With r2SCAN, harmonic, we obtain for tetrarooseveltite (BiAsO4) a ratio of the lowest phonon gap's upper edge to its lower (1 if there is no gap) by r2SCAN of 1.43, a zero-point energy by r2SCAN of 66.7 meV per atom and a vibrational entropy at 298 K by r2SCAN of 133.2 J/(mol K). Experimentally, BiAsO4 (phase not stated) has a standard entropy of 168.07 J/(mol K) (298.15 K).
Calculations on Y2GeSi [Pmc21] with r²SCAN yield an energy above hull of 7 meV/atom, a cohesive energy of 5.13 eV/atom, a states at Fermi level of 0.43 per eV per atom, an unenhanced Sommerfeld coefficient of 4.04 mJ/(mol K²) and a density of 5.21 g/cm³.
With PBEsol+DMFT, we obtain for Ta2NbVN4 [P4mm] (remark: not the ground state) an electronic heat capacity coefficient γ of 19.536 mJ/(mol K²).
With PBEsol+DMFT, we obtain for NiAgIr6 [P4/mmm] an electronic heat capacity coefficient γ of 40.592 mJ/(mol K²).
Calculations on CuMnVO4 [Cmcm] with r2SCAN+U yield a vibrational entropy (50 K) of 18.2 J/(mol K), a vibrational entropy (100 K) of 51.1 J/(mol K), a vibrational entropy (200 K) of 114.8 J/(mol K), a vibrational entropy (298 K) of 165.2 J/(mol K), a vibrational entropy (600 K) of 270.9 J/(mol K) and a vibrational entropy (1000 K) of 356.3 J/(mol K).
With r2SCAN+U, we obtain for Ba8V7O22 [C2/m] an isochoric heat capacity (50 K) of 181 J/(mol K), an isochoric heat capacity (100 K) of 388 J/(mol K), an isochoric heat capacity (200 K) of 622 J/(mol K), an isochoric heat capacity (298 K) of 740 J/(mol K), an isochoric heat capacity (600 K) of 862 J/(mol K) and an isochoric heat capacity (1000 K) of 899 J/(mol K).
With r²SCAN, we obtain for Zr3Fe [Pnma] an energy above hull of 113 meV/atom, a cohesive energy of 5.40 eV/atom, a states at Fermi level of 0.92 per eV per atom, an unenhanced Sommerfeld coefficient of 8.64 mJ/(mol K²) and a density of 6.77 g/cm³.
Calculations on Sr3In3Sn8 [Immm] with r²SCAN yield an energy above hull of 118 meV/atom, a cohesive energy of 3.05 eV/atom, a states at Fermi level of 0.46 per eV per atom, an unenhanced Sommerfeld coefficient of 15.3 mJ/(mol K²), a density of 6.12 g/cm³ and a formation energy with spin-orbit coupling of -0.289 eV/atom.
Calculations on Cs2PO3F [Pnma] with r²SCAN yield an isochoric heat capacity (50 K) of 66.5 J/(mol K), an isochoric heat capacity (100 K) of 92.4 J/(mol K), an isochoric heat capacity (200 K) of 117.6 J/(mol K), an isochoric heat capacity (298 K) of 133.7 J/(mol K), an isochoric heat capacity (600 K) of 158.2 J/(mol K) and an isochoric heat capacity (1000 K) of 168.0 J/(mol K).
With r2SCAN+rVV10, we obtain for LaYTe3 [Cmcm] a vibrational entropy (50 K) of 40.5 J/(mol K), a vibrational entropy (100 K) of 100.0 J/(mol K), a vibrational entropy (200 K) of 177.5 J/(mol K), a vibrational entropy (298 K) of 225.5 J/(mol K), a vibrational entropy (600 K) of 311.5 J/(mol K) and a vibrational entropy (1000 K) of 375.0 J/(mol K).
With r²SCAN, we obtain for La4IrO7 [C2/m] an energy above hull of 60 meV/atom, a cohesive energy of 6.71 eV/atom, a states at Fermi level of 0.17 per eV per atom, an unenhanced Sommerfeld coefficient of 4.8 mJ/(mol K²), a density of 7.66 g/cm³ and a formation energy with spin-orbit coupling of -3.149 eV/atom.
With r²SCAN, we obtain for VFeNi2 [P4/mmm] an energy above hull of 38 meV/atom, a cohesive energy of 4.81 eV/atom, a states at Fermi level of 0.73 per eV per atom, an unenhanced Sommerfeld coefficient of 6.88 mJ/(mol K²) and a density of 8.20 g/cm³.
Calculations on CdInPS [P3m1] with r2SCAN, harmonic yield a ratio of the lowest phonon gap's upper edge to its lower (1 if there is no gap) by r2SCAN of 1.29, a zero-point energy by r2SCAN of 34.9 meV per atom and a vibrational entropy at 298 K by r2SCAN of 136.4 J/(mol K).
Calculations on Mg3Al13 [Amm2] with r²SCAN yield an energy above hull of 31 meV/atom, a cohesive energy of 3.21 eV/atom, a states at Fermi level of 0.32 per eV per atom, an unenhanced Sommerfeld coefficient of 12.0 mJ/(mol K²) and a density of 2.59 g/cm³.
Calculations on Ag3Al4 [C2/m] with r²SCAN yield an energy above hull of 25 meV/atom, a cohesive energy of 3.29 eV/atom, a states at Fermi level of 0.28 per eV per atom, an unenhanced Sommerfeld coefficient of 4.69 mJ/(mol K²) and a density of 6.24 g/cm³.
Calculations on Cu2CrTe3 [C2/m] with r²SCAN yield an energy above hull of 38 meV/atom, a cohesive energy of 3.24 eV/atom, a states at Fermi level of 0.36 per eV per atom, an unenhanced Sommerfeld coefficient of 5.04 mJ/(mol K²), a density of 6.62 g/cm³ and a formation energy with spin-orbit coupling of -0.226 eV/atom.
Calculations on Mo2C [Pnnm] with r²SCAN yield an isochoric heat capacity (50 K) of 9.6 J/(mol K), an isochoric heat capacity (100 K) of 29.7 J/(mol K), an isochoric heat capacity (200 K) of 48.9 J/(mol K), an isochoric heat capacity (298 K) of 59.1 J/(mol K), an isochoric heat capacity (600 K) of 69.9 J/(mol K) and an isochoric heat capacity (1000 K) of 72.9 J/(mol K). Measurements on Mo2C (phase not stated) find a heat capacity of 60.21 J/(mol K) (298.15 K).
Calculations on Ba2ZnGa3 [Fmmm] with r²SCAN yield an energy above hull of 27 meV/atom, a cohesive energy of 2.81 eV/atom, a states at Fermi level of 0.63 per eV per atom, an unenhanced Sommerfeld coefficient of 8.88 mJ/(mol K²) and a density of 5.29 g/cm³.
Calculations on CuAgO2 [I4122] with PBEsol+DMFT yield an electronic heat capacity coefficient γ of 11.172 mJ/(mol K²).
Calculations on TiCoNiPt [Pmmm] with r²SCAN yield an energy above hull of 12 meV/atom, a cohesive energy of 5.51 eV/atom, a states at Fermi level of 0.29 per eV per atom, an unenhanced Sommerfeld coefficient of 2.76 mJ/(mol K²), a density of 11.78 g/cm³ and a formation energy with spin-orbit coupling of -0.571 eV/atom.
With PBEsol+DMFT, we obtain for Nb6CoRh [Pm-3] an electronic heat capacity coefficient γ of 19.448 mJ/(mol K²).
Calculations on SrCdOS [P63mc] with r²SCAN yield a vibrational entropy (50 K) of 16.8 J/(mol K), a vibrational entropy (100 K) of 45.6 J/(mol K), a vibrational entropy (200 K) of 93.6 J/(mol K), a vibrational entropy (298 K) of 128.0 J/(mol K), a vibrational entropy (600 K) of 194.0 J/(mol K) and a vibrational entropy (1000 K) of 244.4 J/(mol K).
With PET-OMAD-S (machine-learned potential), we obtain for RhCuAl2 [P4/mmm] a lowest optical phonon at the zone centre (negative if imaginary) of 133.0 cm⁻¹, a mean linear thermal expansion coefficient at 300 K of 14.51 10⁻⁶/K, a mean Grüneisen parameter at 300 K of 2.302, a heat capacity at constant pressure at 300 K of 93.28 J/(mol K) and an entropy at 298.15 K of 114.56 J/(mol K).
With PBEsol+DMFT, we obtain for Sc2Ti3Ir [R-3m] an electronic heat capacity coefficient γ of 55.362 mJ/(mol K²).